Cr3PtN (Pm-3m), Sn substituting for Pt, 14.3% Sn | r2SCAN (remark: doubtful) | DOS near EF (about ±0.4 eV): 0.794 states/eV per atom | electron spin polarization in an energy window around EF: 56.33 % | largest local magnetic moment (spin contribution): 2.541 Bohr magnetons
orthorhombic Ta3W2Mo (Cmmm) | HSE06 | DOS near EF (about ±0.4 eV): 0.640 states/eV per atom
LuCrO4 (I41/amd), neutral Cr vacancy, 36-atom cell | PBEsol | DOS near EF (about ±0.4 eV): 0.383 states/eV per atom | M_tot per cell: 0.018 Bohr magnetons | largest local magnetic moment (spin contribution): 0.182 Bohr magnetons
tetragonal Cu3SbSe4 (I-42m), Cu-site Mo (site 1 of 2), Mo doping level: 16.7% | r2SCAN | DOS near EF (about ±0.4 eV): 0.260 states/eV per atom | electron spin polarization in an energy window around EF: 32.13 % | M_tot per cell: 1.035 Bohr magnetons | largest local magnetic moment (spin contribution): 0.917 Bohr magnetons
MoCo3 (R-3m), on the lattice of TaCo3 | r2SCAN | DOS near EF (about ±0.4 eV): 0.769 states/eV per atom | electron spin polarization in an energy window around EF: 1.68 % | largest local magnetic moment (spin contribution): 0.968 Bohr magnetons
cubic Ag (Fm-3m), substitutional Ir atom, 1 out of 27 | OFR2 (remark: doubtful) | DOS near EF (about ±0.4 eV): 0.269 states/eV per atom
Magnéli phase W10O29 | r2SCAN | DOS near EF (about ±0.4 eV): 0.112 states/eV per atom
Sc4Ga2CN (P-3m1), neutral Ga-on-Sc antisite (next to 3 C), 32-atom cell | PBEsol | DOS near EF (about ±0.4 eV): 0.540 states/eV per atom
cubic ZrNiCuAl (F-43m), Al-site Ga, 1 out of 8 | r2SCAN | DOS near EF (about ±0.4 eV): 0.440 states/eV per atom
tetragonal Ti8VMo (P4/n), 2/2 superlattice | PBEsol | DOS near EF (about ±0.4 eV): 1.677 states/eV per atom
hexagonal Hf2RuAl3 (P63/mmc), +3.6% axial strain along [11-20] at fixed cross-section | rMS-RPBEl | DOS near EF (about ±0.4 eV): 0.751 states/eV per atom
cubic Pt3Au (Pm-3m), Au-site Cu, 1 out of 8 | LDA | DOS near EF (about ±0.4 eV): 1.093 states/eV per atom
orthorhombic Hf3GaN (Cmcm), neutral missing N atom, supercell of 30 atoms | r2SCAN | DOS near EF (about ±0.4 eV): 0.531 states/eV per atom
tetragonal Ca2Ag3Ga4Al (P-4m2), neutral missing Ag atom (5-fold site), supercell of 30 atoms | LDA | DOS near EF (about ±0.4 eV): 0.448 states/eV per atom
U2Co3Si (P63/mmc) | HSEsol | DOS near EF (about ±0.4 eV): 0.397 states/eV per atom | electron spin polarization in an energy window around EF: 11.67 % | largest local magnetic moment (spin contribution): 0.603 Bohr magnetons
Y2IrAuC (P4/mmm), Ni substituting for Au, 25% Ni | r2SCAN | DOS near EF (about ±0.4 eV): 0.373 states/eV per atom
hexagonal TiTa2AlC2 (P63/mmc), Al-site Sn, 1 out of 8 | r2SCAN+SOC | DOS near EF (about ±0.4 eV): 0.275 states/eV per atom
PtSn2Nb2S10 (P-3m1), at 4 GPa | HSE06+D3(BJ) | DOS near EF (about ±0.4 eV): 0.199 states/eV per atom
tetragonal PtPd2Cu9 (I4/mmm), I4/mmm ordering, 67% unlike pairs | N12 | DOS near EF (about ±0.4 eV): 0.329 states/eV per atom
Ag3AuIn8 (Pm-3m) | r2SCAN | DOS near EF (about ±0.4 eV): 0.343 states/eV per atom | isotropic shear modulus μ (Hill approximation): 14.31 GPa | Hill-averaged Young's modulus: 39.65 GPa | maximum zone-centre vibrational frequency of the computational cell: 149.7 cm-1 | energy relative to the composition-weighted average of AuIn2 and AgIn2 in their Fm-3m forms: 0.704 meV/atom | ν (Hill average): 0.385
tetragonal Fe5B2Si (I4/mcm) | r2SCAN | DOS near EF (about ±0.4 eV): 0.541 states/eV per atom | electron spin polarization in an energy window around EF: -40.92 % | largest local magnetic moment (spin contribution): 2.589 Bohr magnetons
rhombohedral Ga4Al3NSb6 (R3m) | r2SCAN+D3(BJ) | DOS near EF (about ±0.4 eV): 0.078 states/eV per atom
mitrofanovite Pt3Te4 | HSE06 | DOS near EF (about ±0.4 eV): 0.272 states/eV per atom
hexagonal Ca3N (P63/mcm) | r2SCAN | DOS near EF (about ±0.4 eV): 0.482 states/eV per atom
tetragonal CaRu2GeAs (I4mm) | r2SCAN | DOS near EF (about ±0.4 eV): 0.456 states/eV per atom
triclinic GeSi12C3 (P1), neutral missing Si atom (site 6 of 12), supercell of 32 atoms | r2SCAN | DOS near EF (about ±0.4 eV): 0.123 states/eV per atom
tetragonal Ag12CuIn3 (P4/mmm) | AM05 | DOS near EF (about ±0.4 eV): 0.300 states/eV per atom
tetragonal Co8B3C (P422) | HISS (remark: doubtful: the cell isn't fully relaxed) | DOS near EF (about ±0.4 eV): 0.167 states/eV per atom | electron spin polarization in an energy window around EF: 24.43 % | largest local magnetic moment (spin contribution): 1.758 Bohr magnetons
NbV4Ge (Cmmm) | HSE06 | DOS near EF (about ±0.4 eV): 0.647 states/eV per atom | isotropic shear modulus μ (Hill approximation): 56.54 GPa | Hill-averaged Young's modulus: 155.0 GPa | maximum zone-centre vibrational frequency of the computational cell: 322.1 cm-1 | energy relative to the composition-weighted average of V5Ge and Nb5Ge in their Cmmm forms: 65.92 meV/atom | ν (Hill average): 0.371
orthorhombic CaMg5Ge2O2 (Imm2) | LDA | DOS near EF (about ±0.4 eV): 0.127 states/eV per atom | energy relative to the composition-weighted average of Ca3GeO and Mg3GeO in their Imma forms: 12.53 meV/atom
monoclinic Mo2Ge3 (C2/m), neutral interstitial Ge, supercell of 30 atoms | r2SCAN | DOS near EF (about ±0.4 eV): 0.513 states/eV per atom
rhombohedral Cr2AlC (R3m), Cr-site Ti (site 2 of 2), 1 out of 14 | vdW-DF2 | DOS near EF (about ±0.4 eV): 0.823 states/eV per atom